First-principles data

RbDyHgTe3 (Cmcm, #63) by r2SCAN -> conventional cell volume 865.9 Å³, number of formula units Z 4, volume per atom 36.08 Å³
Hf4ZrSe5Te5 (P3m1, #156) by r2SCAN+rVV10 -> conventional cell volume 421.3 Å³, number of formula units Z 1